Calculated properties

formula, space group, functional, result
MgVGe, P4/nmm, r2SCAN+SOC, unit cell volume 99.67 Å³; number of atoms in the cell 6
ScAuAg, P4/mmm, LDA, volume of the conventional unit cell (6 atoms) 104.1 Å³
tetragonal CsLiVTe₂, I4̄m2, PBE, volume of the unit cell 329.2 Å³; number of formula units Z 2
hexagonal Mg₇Sb, P6̄m2, r2SCAN+SOC, cell volume 180.6 Å³; number of formula units Z 1
rhombohedral NiCu₂Al₄, R3m, EAM (force field), "volume of the unit cell (hexagonal axes, 21 atoms) 308.2 Å³; volume per atom 14.68 Å³"
hexagonal IrSeBr, P6₃mc, r2SCAN+rVV10, unit-cell volume (Z = 2) 136.7 Å³
triclinic InGeF₇, P1̄, r²SCAN, unit cell volume (Z = 4) 436.0 Å³; volume per atom 12.11 Å³
monoclinic LaSbO₄, P2₁/c, HSE06, cell volume 328.1 Å³; number of atoms in the cell 24; volume per atom 13.67 Å³
hexagonal CrV₂MoN₅, P6₃mc, r²SCAN, conventional cell volume (18 atoms) 157.5 Å³
Li3BaGe2, C2/m, r²SCAN, cell volume (24 atoms) 507.8 Å³
K3CuF5, P-1, r²SCAN, cell volume V 294.8 Å³; number of atoms in the cell 18
tetragonal NbV₂, I4₁/amd, r2SCAN+SOC, cell volume 181.0 Å³; number of formula units Z 4
rhombohedral Sn₂SSe, R3̄m, PET-OMat-S (machine-learned potential), volume of the unit cell (hexagonal axes) 316.4 Å³; number of formula units Z 3
cubic FrPaS₃, Pm3̄m, r2SCAN+rVV10, volume of the unit cell 147.7 Å³; number of atoms in the cell 5; volume per atom 29.53 Å³
trigonal Lu₂C, P3̄m1, r2SCAN+D4, unit cell volume (3 atoms) 61.83 Å³; volume per atom 20.61 Å³
W4IrPt3, Fmm2, r²SCAN, cell volume (32 atoms) 486.2 Å³
trigonal Be₃Zn₂CdSe₃Te₃, P31m, PBEsol, cell volume V (Z = 1) 276.8 Å³
trigonal SrCa₂Te₃, P3̄m1, OFR2, unit-cell volume (Z = 1) 197.3 Å³
orthorhombic Sr₂PdAg₃, Pmm2, r²SCAN, cell volume 154.8 Å³; number of formula units Z 1; volume per atom 25.80 Å³
orthorhombic Fe₂CoPd₃Ni₂, Pmmm, MACE-MPA-0 (machine-learned potential), unit cell volume (Z = 1) 104.6 Å³; volume per atom 13.07 Å³
trigonal Rb₃DyNb₂O₈, P3̄m1, r²SCAN, cell volume V (Z = 1) 261.8 Å³
pyrite-type NiS₂, Pa3̄, PBEsol, volume of the conventional unit cell 168.3 Å³; number of formula units Z 4
CsCl-type RuGa, -, PBEsol, unit-cell volume (2 atoms) 26.74 Å³
Na2HgSiS3Te, Cm, MACE-MPA-0 (machine-learned potential), unit cell volume (16 atoms) 430.0 Å³
orthorhombic Ta₂TiC₃, Immm, PBEsol, cell volume (12 atoms) 127.4 Å³
monoclinic Pt₄AgPdGe₂, Cm, PBEsol, conventional cell volume (Z = 2) 242.9 Å³
Gd3GaC, Pm-3m, HSE03, unit cell volume (5 atoms) 119.8 Å³; volume per atom 23.97 Å³
C36H44, P-1, r2SCAN+rVV10, conventional cell volume (Z = 1) 636.8 Å³
BaSiO3, P212121, r²SCAN, volume of the conventional unit cell 321.6 Å³; number of formula units Z 4
monoclinic Sc₂Zr₂SeS₅, Pm, HSE06, volume of the unit cell 221.9 Å³; number of atoms in the cell 10; volume per atom 22.19 Å³
RuCoPtSi6, I4mm, PET-OMat-S (machine-learned potential), cell volume 265.6 Å³; number of formula units Z 2
tetragonal Pt₅NiSb, P4/mmm, SOGGA11, cell volume 115.6 Å³; number of formula units Z 1